DFT results

We ran r2SCAN+rVV10 on rhombohedral KYbSe2 in R-3m and found that its cell volume (hexagonal axes, 12 atoms) is 336.6 Å³.
When Ag2TaNbO6 in R-3 is calculated with MACE-MPA-0 (machine-learned potential), the cell volume (hexagonal axes) is 376.8 Å³, the number of formula units Z is 3 and the volume per atom is 12.56 Å³.
We ran r2SCAN0 on cubic Sr3Sc2Si3O12 in Ia-3d and found that its cell volume (Z = 8) is 1947 Å³ and its volume per atom is 12.17 Å³.
We ran MS2 on rhombohedral Na2ScO6Cl in R-3 and found that its cell volume (hexagonal axes) is 304.1 Å³ and its number of formula units Z is 3.